First-principles data

Compound & Space group & Method & Result \\
\hline
half-Heusler LaPtBi & F-43m & MACE-MPA-0+D3(BJ) (machine-learned potential) & unit-cell volume 323.0 Å³; number of formula units Z 4; volume per atom 26.92 Å³ \\
Tm4CdHgS8 & F-43m & MACE-MPA-0 (machine-learned potential) & unit-cell volume (56 atoms) 1415 Å³ \\
HfPtSi2 & Pmn21 & DFT (PBE) & unit-cell volume 125.6 Å³; number of atoms in the cell 8 \\
PdIn2GeTe5 & P-3m1 & r2SCAN+rVV10 & unit-cell volume (Z = 8) 2143 Å³ \\
Cs2Sn2O3 & Pm-3m & r2SCAN+rVV10 & unit-cell volume 716.5 Å³; number of formula units Z 4; volume per atom 25.59 Å³ \\
Ni2AuSb & Fm-3m & DFT (PBEsol) & unit-cell volume (Z = 4) 232.4 Å³ \\
NbPtS4 & P2/m & r2SCAN+D3(BJ) & unit-cell volume (Z = 1) 118.4 Å³ \\
NiWO4 & P2/c & DFT (PBE) & unit-cell volume (Z = 2) 130.1 Å³ \\
ordered Al0.5In0.5S & R3m & DFT (LDA) & unit-cell volume (hexagonal axes, 12 atoms) 228.2 Å³ \\
SnGe2SiO8 & P2 & DFT (PBE) & unit-cell volume (12 atoms) 117.5 Å³; volume per atom 9.793 Å³ \\
WMoTiC3 & P-6 & DFT (r2SCAN) & unit-cell volume 62.87 Å³; number of formula units Z 1; volume per atom 10.48 Å³ \\
NaSnSb & R3m & DFT (LDA) & unit-cell volume (hexagonal axes) 269.1 Å³; number of formula units Z 3 \\
CrB-type HfPt & - & DFT (r2SCAN) & unit-cell volume 148.3 Å³; number of atoms in the cell 8 \\
Sr2AsCl & R-3m & r2SCAN+rVV10 & unit-cell volume (hexagonal axes) 367.6 Å³; number of formula units Z 3 \\
L12 YIn3 & - & DFT (r2SCAN) & unit-cell volume (Z = 1) 98.51 Å³ \\
wurtzite InAs & P63mc & revPBE & unit-cell volume (Z = 2) 123.6 Å³ \\
WVGe2Si2 & Cm & DFT (PBEsol) & unit-cell volume 165.2 Å³; number of formula units Z 2 \\
LiNbWO6 & R3 & DFT (r2SCAN) & unit-cell volume (hexagonal axes) 316.2 Å³; number of atoms in the cell 27; volume per atom 11.71 Å³ \\
Hf3Zr5S4 & Cm & optPBE-vdW & unit-cell volume 484.5 Å³; number of formula units Z 2 \\
Hg11Cd12CrO24 & Cm & DFT (r2SCAN) & unit-cell volume 1566 Å³; number of atoms in the cell 96 \\
InGaTeO6 & P312 & DFT (r2SCAN) & unit-cell volume (Z = 1) 102.8 Å³ \\
Sr2PbTiO6 & I4/m & DFT (PBEsol) & unit-cell volume 262.9 Å³; number of formula units Z 2 \\
RuCo2IrRh2Al6 & Pmm2 & DFT (r2SCAN) & unit-cell volume 151.6 Å³; number of atoms in the cell 12; volume per atom 12.64 Å³ \\
Rb31BaLaTi7O32 & P1 & r2SCANh & unit-cell volume (Z = 1) 1567 Å³; volume per atom 21.76 Å³ \\